Simulation summary

* orthorhombic Mg3Nb2O8 [No. 64], O self-interstitial (O_{i}): HSE06 hybrid DFT (remark: further charges may be stable) transition level ε(2+/1+) measured from the VBM 0.76 eV, transition level ε(2+/1+) measured down from the CBM 5.35 eV, transition level ε(1+/0) measured from the VBM 2.29 eV, transition level ε(1+/0) measured down from the CBM 3.82 eV, transition level ε(0/2−) measured from the VBM 3.14 eV, transition level ε(0/2−) measured down from the CBM 2.97 eV
* La3YO6 [Ia-3], Y on La's site: r2SCAN with HSE06 band edges transition level ε(1+/0) measured from the VBM 0.53 eV, transition level ε(1+/0) measured down from the CBM 3.99 eV
* Rh6IrPt5 [Immm]: r2SCAN meta-GGA absorptive part of the interband relative permittivity at 3 eV 14, absorptive part of the interband relative permittivity at 5 eV 4.1
* hexagonal Y3ZnAl3Ge2 [No. 189]: r2SCAN meta-GGA bare Drude plasma energy 2.84 eV, smallest principal value of unscreened ħω_p 2.70 eV, lowest plasmon energy 14.90 eV, solar absorptance αs (opaque) 44 %, VLT (10 nm film) 16 %, spectral width of the indefinite-permittivity range 0.00 eV
* orthorhombic Y5Mn2C7 [No. 65]: r2SCAN meta-GGA Vzz at the Mn nucleus -7.38 ×10²¹ V/m², η of the EFG at Mn 0.23, Mn quadrupolar coupling constant CQ (absolute value) 58.9 MHz, highest NQR transition frequency for Mn 17.5 MHz
* hexagonal Sr3GaN3 [No. 176]: r2SCAN + spin-orbit coupling hole-band spin splitting 0.00 meV, spin-splitting parameter α of the valence band 0.00 eV Å, spin splitting of the conduction band 0.00 meV, conduction band spin splitting parameter αc 0.00 eV Å
* RhPd4Ni4, thin (100)-oriented layer, film thickness ~8 Å, plane indexed on the ordered lattice, Au replacing the outermost Ni atoms: r2SCAN meta-GGA theoretical electronic band gap 0.00 eV
* tetragonal Fe5Co2 [No. 139]: r2SCAN meta-GGA nearest-neighbour Co–Co distance 2.44 Å, shortest Fe–Co bond length 2.44 Å, nearest-neighbour Fe–Fe distance 2.47 Å
* monoclinic Sr3MoO6 [No. 14]: r2SCAN meta-GGA theoretical density 5.32 g/cm^3, decomposition energy (negative if stable) -18 meV/atom, cohesive energy Ec 5.68 eV/atom
* monoclinic Cd4MgZnSe5Te [No. 8]: N12 volume per atom 28.0 Å^3/atom
* tetragonal Li2CaHfF8 [No. 82]: r2SCAN meta-GGA average Bader charge of Li 0.92 e, average Bader charge of Ca 1.70 e, average Bader charge of Hf 2.94 e, average Bader charge of F -0.81 e
* tetragonal Mn4FeCoGe2 [No. 115], superlattice period 1 + 1: optB86b-vdW (remark: doubtful) electronic density of states near the Fermi level (within about 0.4 eV) 0.707 states/eV per atom, largest single-site spin moment (m_max) 2.482 Bohr magnetons
* orthorhombic NdIrGe [No. 62]: r2SCAN meta-GGA absorptive part of the interband relative permittivity at 3 eV 12, absorptive part of the interband relative permittivity at 5 eV 10
* fcc Pd(111)/rhombohedral ZnSnF6(01-12) interface: r2SCAN+rVV10 with HSE06 band edges (remark: this method failed a lab check: a barrier's change between two metals on one substrate) Ec − EF at the interface 0.359 eV, EF − Ev at the interface 5.97 eV
* monoclinic Hf2Co4Ga3 [No. 12]: r2SCAN meta-GGA modulus of rigidity (G) 71.1 GPa, modulus of elasticity 184 GPa, lateral contraction ratio ν 0.29, theoretical density 10.6 g/cm^3, bulk modulus (K) 148 GPa, universal anisotropic index 0.66
* monoclinic Li2Eu5O8 [No. 12]: r2SCAN meta-GGA density of states at the Fermi level 0.97 per eV per atom